First-principles data

KSb [P21/c], Se on Sb's site, site 4e at 0.32 0.6 0.29, in the growth that favours it most by r2SCAN+rVV10 with HSE06 band edges -> formation energy with the Fermi level at midgap 1.21 eV
anorthite (CaAl2Si2O8) [P-1], Li atom occupying a Ca lattice site, site 2i at 0.19 0.08 0.08, in the growth that favours it most by r2SCAN with HSE06 band edges (remark: further charges may be stable) -> formation energy with the Fermi level at midgap 0.45 eV
monoclinic Ag4 Rb2 S3 [C2/m], vacancy on the Rb sublattice, site 4i at 0.17 0 0.34, in the growth that favours it most by r2SCAN with HSE06 band edges -> formation energy with the Fermi level at midgap 0.50 eV
orthorhombic C3 Mg2 [Pnnm], Si atom occupying a C lattice site, site 4g at 0.21 0.88 0, in the growth that favours it most by r2SCAN with HSE06 band edges -> formation energy with the Fermi level at midgap 2.85 eV
monoclinic Mg2 Te3 Zn1 [Cc], N atom occupying a Te lattice site, site 4a at 0.38 0.24 0.62, in the growth that favours it most by r2SCAN+rVV10 with HSE06 band edges (remark: further charges may be stable) -> formation energy with the Fermi level at midgap 1.37 eV
WMoSe4 [Cmm2], Re on Mo's site, in the growth that favours it most by r2SCAN+rVV10 with HSE06 band edges -> formation energy with the Fermi level at midgap 0.65 eV
tetragonal BaMoO4, Ta atom occupying a Mo lattice site, in the growth that favours it most by r2SCAN with HSE06 band edges (remark: further charges may be stable) -> formation energy with the Fermi level at midgap 1.25 eV
monoclinic Bi1 Cr4 O14 Rb1 [P2_1/c], Rb-on-Bi antisite, in equilibrium with the phases into which the crystal would decompose by r2SCAN with HSE06 band edges (remark: further charges may be stable) -> formation energy with the Fermi level at midgap 2.26 eV